We ran DFT-r2SCAN on PrRu4B4 (I4_1/acd) and found that its EFG V_zz (Ru) is -5.67 ×10²¹ V/m², its EFG asymmetry (Ru) is 0.80, its size of the Ru NMR quadrupolar coupling C_Q is 63.1 MHz, its highest-frequency Ru NQR line is 17.3 MHz, its EFG V_zz (B) is 0.38 ×10²¹ V/m² and its EFG asymmetry (B) is 0.73.
When Ba3In2TeO9 (P-3m1) is calculated with DFT-r2SCAN, the EFG V_zz (In) is 3.23 ×10²¹ V/m², the EFG asymmetry (In) is 0.00, the size of the In NMR quadrupolar coupling C_Q is 60.4 MHz, the highest-frequency In NQR line is 10.1 MHz, the EFG V_zz (Te) is 0.95 ×10²¹ V/m² and the EFG asymmetry (Te) is 0.00.
When Cs2U2TiS6 (C2/m) is calculated with r²SCAN+rVV10, the EFG V_zz (Cs) is -14.5 ×10²¹ V/m², the EFG asymmetry (Cs) is 0.04, the size of the Cs NMR quadrupolar coupling C_Q is 1.21 MHz, the highest-frequency Cs NQR line is 0.258 MHz, the EFG V_zz (Ti) is 3.26 ×10²¹ V/m² and the EFG asymmetry (Ti) is 0.36.
When CaNiZn (P6_3/mmc) is calculated with DFT-r2SCAN, the EFG V_zz (Ca) is -1.70 ×10²¹ V/m², the EFG asymmetry (Ca) is 0.00, the size of the Ca NMR quadrupolar coupling C_Q is 1.68 MHz, the highest-frequency Ca NQR line is 0.359 MHz, the EFG V_zz (Ni) is 1.17 ×10²¹ V/m² and the EFG asymmetry (Ni) is 0.00.
We ran DFT-r2SCAN on K2TlAlF6 (R-3) and found that its EFG V_zz (K) is 1.09 ×10²¹ V/m², its EFG asymmetry (K) is 0.00, its size of the K NMR quadrupolar coupling C_Q is 1.59 MHz, its highest-frequency K NQR line is 0.794 MHz, its EFG V_zz (Tl) is 5.67 ×10²¹ V/m² and its EFG asymmetry (Tl) is 0.00.
When RbK3Na2Br6 (C2/m) is calculated with r²SCAN+rVV10, the EFG V_zz (Rb) is -2.29 ×10²¹ V/m², the EFG asymmetry (Rb) is 0.39, the size of the Rb NMR quadrupolar coupling C_Q is 7.40 MHz, the highest-frequency Rb NQR line is 3.79 MHz, the EFG V_zz (Na) is 0.141 ×10²¹ V/m² and the EFG asymmetry (Na) is 0.44.
When Y8MgNi2Al (Imm2) is calculated with DFT-r2SCAN, the EFG V_zz (Mg) is -0.18 ×10²¹ V/m², the EFG asymmetry (Mg) is 0.18, the size of the Mg NMR quadrupolar coupling C_Q is 0.883 MHz, the highest-frequency Mg NQR line is 0.263 MHz, the EFG V_zz (Al) is 0.85 ×10²¹ V/m² and the EFG asymmetry (Al) is 0.04.
We ran r²SCAN+rVV10 on C11H11ClN4O2 (Cc) and found that its EFG V_zz (Cl) is 34.1 ×10²¹ V/m², its EFG asymmetry (Cl) is 0.13, its size of the Cl NMR quadrupolar coupling C_Q is 67.4 MHz and its highest-frequency Cl NQR line is 33.8 MHz.
When CsRbAgBi (P2_1/m) is calculated with r²SCAN+rVV10, the EFG V_zz (Cs) is -5.86 ×10²¹ V/m², the EFG asymmetry (Cs) is 0.02, the size of the Cs NMR quadrupolar coupling C_Q is 0.486 MHz, the highest-frequency Cs NQR line is 0.104 MHz, the EFG V_zz (Rb) is 1.46 ×10²¹ V/m² and the EFG asymmetry (Rb) is 0.25.
We ran DFT-r2SCAN on Mg2FeRuGe2 (Ibam) and found that its EFG V_zz (Mg) is -1.48 ×10²¹ V/m², its EFG asymmetry (Mg) is 0.27, its size of the Mg NMR quadrupolar coupling C_Q is 7.10 MHz, its highest-frequency Mg NQR line is 2.10 MHz, its EFG V_zz (Fe) is 2.71 ×10²¹ V/m² and its EFG asymmetry (Fe) is 0.40.
When Cs2CeYSe4 (P-3m1) is calculated with r²SCAN+rVV10, the EFG V_zz (Cs) is -14.1 ×10²¹ V/m², the EFG asymmetry (Cs) is 0.00, the size of the Cs NMR quadrupolar coupling C_Q is 1.17 MHz, the highest-frequency Cs NQR line is 0.250 MHz, the EFG V_zz (Y) is 2.35 ×10²¹ V/m² and the EFG asymmetry (Y) is 0.00.
We ran r²SCAN+rVV10 on Ba2CeCdS5 (Cmc2_1) and found that its EFG V_zz (Ce) is 9.55 ×10²¹ V/m², its EFG asymmetry (Ce) is 0.09, its EFG V_zz (Cd) is 16.7 ×10²¹ V/m² and its EFG asymmetry (Cd) is 0.42.
When BaFePoO6 (C2) is calculated with r²SCAN+U, the EFG V_zz (Po) is 15.9 ×10²¹ V/m² and the EFG asymmetry (Po) is 0.91.
We ran DFT-r2SCAN on TiNbMnRh (P4mm) and found that its EFG V_zz (Ti) is 0.97 ×10²¹ V/m², its EFG asymmetry (Ti) is 0.00, its size of the Ti NMR quadrupolar coupling C_Q is 5.82 MHz, its highest-frequency Ti NQR line is 1.25 MHz, its EFG V_zz (Nb) is -1.40 ×10²¹ V/m² and its EFG asymmetry (Nb) is 0.00.
When TaVRh2 (P4/mmm) is calculated with DFT-r2SCAN, the EFG V_zz (Ta) is -4.93 ×10²¹ V/m², the EFG asymmetry (Ta) is 0.06, the size of the Ta NMR quadrupolar coupling C_Q is 378 MHz, the highest-frequency Ta NQR line is 80.9 MHz, the EFG V_zz (V) is 2.12 ×10²¹ V/m² and the EFG asymmetry (V) is 0.17.
When Ba2Mg6PdZn (Fm-3m) is calculated with DFT-r2SCAN, the EFG V_zz (Zn) is 0.00 ×10²¹ V/m².